Computed values

formula & space group & case & theory & remark & result & experiment \\
\hline
In2Se3 & Cc & vacancy on the In sublattice, site 4a at 0 0.08 0, in the growth that favours it most & r2SCAN+rVV10 with HSE06 band edges & further charges may be stable & formation energy (charge +1, Fermi level at VBM) 1.50 eV; formation energy (charge -1, Fermi level at VBM) 2.18 eV; formation energy (charge -2, Fermi level at VBM) 3.75 eV; formation energy (charge -3, Fermi level at VBM) 5.21 eV & - \\
ZnMnO3 & R-3 & - & r²SCAN & - & shear modulus 63 GPa; Young modulus 172 GPa & - \\
Sr3MgGe2 & Ibam & - & r²SCAN & - & phonon free energy F_ph(50 K) 22 meV/atom; phonon free energy F_ph(100 K) 16 meV/atom; phonon free energy F_ph(200 K) -10 meV/atom; phonon free energy F_ph(298 K) -47 meV/atom; phonon free energy F_ph(600 K) -205 meV/atom; phonon free energy F_ph(1000 K) -475 meV/atom & - \\
Y2ScInN4 & Cmmm & -1% uniaxial strain along [010] & SevenNet-l3i5 (machine-learned potential) & - & strain energy 0.803 meV/atom; stress along the uniaxial loading direction (positive for tension) -1.901 GPa & - \\
Sr2Mn2CuAs2O2 & I-4m2 & - & r²SCAN & - & magnetization 0.010 T; spin polarization at the Fermi level -44 % & - \\
C30H30Dy2N2O16 & P-1 & - & r2SCAN+rVV10 & - & average volume per atom 9.7 Å³ per atom & - \\
KRhTe2 & R-3m & - & HSE06 & - & lowest zone-center optical phonon frequency (negative if imaginary) 83.78 cm⁻¹ & - \\
uzonite (As4S5) & - & - & r2SCAN+rVV10 & - & mass per unit volume 3.37 g/cm^3; energy relative to competing phases 9 meV/atom; energy of cohesion 3.22 eV per atom & density = 3.385 g/cm³ (uzonite) \\
BaCo3V2O8(OH)2 & R-3m & - & r2SCAN+U & - & absolute value of eQV_zz/h at the cobalt nucleus 101 MHz; highest-frequency Co NQR line 21.4 MHz; electric field gradient (EFG) V_zz at vanadium nuclei -0.51 ×10²¹ V/m²; V quadrupolar asymmetry parameter η_Q 0.16; absolute value of eQV_zz/h at the vanadium nucleus 0.637 MHz; highest-frequency V NQR line 0.136 MHz & - \\
Ru3Al4 & R-3m & - & RPA@r2SCAN & - & formation energy from the elements -0.48 eV per atom & - \\
RbNi(CN)2Cl & I4/mmm & - & r2SCAN shifted to the HSE06 gap & - & direct-transition absorption onset at α = 1 × 10⁴ cm⁻¹ 4.21 eV; calculated E_onset − E_g 0.29 eV; direct-transition absorption onset at α = 10 × 10⁴ cm⁻¹ 4.21 eV; direct absorption coefficient at 589 nm 0.00 per μm; theoretical maximum power conversion efficiency of a 0.5 μm thick solar cell from direct absorption 0.0 % & - \\
K2CaP2O7 & P2_1/c & - & HSE06 & - & calculated energy gap 6.79 eV & - \\
BaAg2SiTe3S & Cm & electron carriers & r2SCAN with spin–orbit coupling & The undoped crystal's own electrons and holes change the coefficient by 10 μV/K or more up to 10¹⁸ per cm³ at 900 K, and the second set's often at heavier doping and lower temperature too. Those values hang on the gap, and on giving electrons and holes the same relaxation time. r2SCAN usually makes a gap too narrow. HSE06 gives these bands a gap of 1.28 eV & maximum PF/τ at 300 K 5.3 ×10¹⁰ W/(m K² s); maximum PF/τ at 600 K 17 ×10¹⁰ W/(m K² s); maximum PF/τ at 900 K 30 ×10¹⁰ W/(m K² s) & - \\
Cu2ZnSnTe3Se & P1 & (1-10) surface & r2SCAN+rVV10 & - & γ_surf 0.53 J/m² & - \\
BaC2S2O6F6 & C2/c & hole transport & r2SCAN with spin–orbit coupling & The holes are so heavy that they may hop rather than move in bands, which the calculation assumes & absolute Seebeck coefficient S(T = 300 K) at doping level N = 1e+18 cm⁻³ 767 μV K⁻¹; absolute Seebeck coefficient S(T = 300 K) at doping level N = 1e+19 cm⁻³ 568 μV K⁻¹; absolute Seebeck coefficient S(T = 300 K) at doping level N = 1e+20 cm⁻³ 370 μV K⁻¹; absolute Seebeck coefficient S(T = 300 K) at doping level N = 1e+21 cm⁻³ 170 μV K⁻¹ & - \\
amorphous IGTO (Ga:Sn:In = 45:28:27) & - & - & r2SCAN+rVV10 & a learned potential made the glass & mass density ρ_m 6.145 g/cm^3; Young modulus 124.614 GPa; mean coordination of the cations 5.329; bond length averaged over all bonds 2.030 angstrom; E_form -1.860 eV per atom & - \\